Calculated properties

Ca3PdP2 in Pnma, No. 62
functional: r2SCAN
unit cell volume: 542.6 Å³
number of formula units Z: 4